{"compound": "CoMnIO6", "space_group": "P-31c", "method": "r2SCAN+U", "effective hole mass parallel to the ab plane [m_e]": 13, "hole mass parallel to the c-axis [m_e]": 23}
{"compound": "Tc(HF2)F4", "space_group": "P-1", "method": "r2SCAN+rVV10", "hole mass along an axis tilted 8° from [111] [m_e]": 4.5, "hole mass along an axis tilted 7° from [1−10] [m_e]": 13, "hole mass along an axis tilted 3° from [11−1] [m_e]": 45}
{"compound": "CsAlP2Se3S4", "space_group": "C2", "method": "r2SCAN+rVV10", "hole mass along an axis tilted 2° from [101] [m_e]": 0.50, "hole effective mass along [010] [m_e]": 1.6, "hole mass along an axis tilted 16° from [10−1] [m_e]": 6.4}
{"compound": "C12H16N2O2S", "space_group": "P-1", "method": "r2SCAN+rVV10", "hole mass along an axis tilted 7° from [10−1] [m_e]": 1.3, "effective hole mass along a direction 9 degrees from the crystallographic b axis [m_e]": 9.9, "hole mass along an axis tilted 23° from [111] [m_e]": 29}
{"compound": "Li2ZnBr4", "space_group": "Pnma", "method": "r²SCAN", "m*h,a [m_e]": 2.2, "hole effective mass along [010] [m_e]": 2.4, "hole mass parallel to the c-axis [m_e]": 3.9}
{"compound": "MnSeS", "space_group": "R3m", "method": "r2SCAN+rVV10", "effective hole mass parallel to the ab plane [m_e]": 0.38, "hole mass parallel to the c-axis [m_e]": 3.1}
{"compound": "Bi3ScO6", "space_group": "P21/c", "method": "r²SCAN", "hole effective mass along [010] [m_e]": 1.1, "hole effective mass at 12 degrees from the crystallographic a direction [m_e]": 1.1, "hole effective mass at 12° from the normal to the ab plane [m_e]": 2.1}
{"compound": "Tl2VHCl6", "space_group": "P21/c", "method": "r2SCAN+U+rVV10", "hole effective mass at 10 degrees from the crystallographic a direction [m_e]": 2.4, "hole effective mass along [010] [m_e]": 4.1, "hole effective mass at 10° from the normal to the ab plane [m_e]": 6.6}
{"compound": "NaCaSmBr6", "space_group": "P-31c", "method": "r2SCAN+rVV10", "effective hole mass parallel to the ab plane [m_e]": 5.5, "hole mass parallel to the c-axis [m_e]": 0.73}
{"compound": "C20H15N3O", "space_group": "P-1", "method": "r2SCAN+rVV10", "hole mass along an axis tilted 23° from [1−1−1] [m_e]": 18, "hole mass along an axis tilted 22° from [101] [m_e]": 29, "hole mass along an axis tilted 19° from [11−1] [m_e]": 37}
{"compound": "MgHgZnF6", "space_group": "P-31c", "method": "r²SCAN", "effective hole mass parallel to the ab plane [m_e]": 4.2, "hole mass parallel to the c-axis [m_e]": 2.1}
{"compound": "GaRuF6", "space_group": "R-3", "method": "r²SCAN", "effective hole mass parallel to the ab plane [m_e]": 14, "hole mass parallel to the c-axis [m_e]": 43}
{"compound": "Ce2BiCuS5", "space_group": "Pnma", "method": "r²SCAN", "hole effective mass along [010] [m_e]": 5.8, "hole mass parallel to the c-axis [m_e]": 27, "m*h,a [m_e]": 38}
{"compound": "Na2MnZr2Se6", "space_group": "C2/m", "method": "r2SCAN+rVV10", "hole effective mass along [010] [m_e]": 1.5, "hole effective mass at 4 degrees from the crystallographic a direction [m_e]": 3.4, "hole effective mass at 4° from the normal to the ab plane [m_e]": 15}
{"compound": "C12H14CdN4O7S", "space_group": "Cc", "method": "r2SCAN+rVV10", "hole mass parallel to the c-axis [m_e]": 3.5, "hole effective mass perpendicular to the bc plane [m_e]": 28}
{"compound": "LaMg3Bi3", "space_group": "P63/m", "method": "r2SCAN+rVV10", "effective hole mass parallel to the ab plane [m_e]": 0.89, "hole mass parallel to the c-axis [m_e]": 0.11}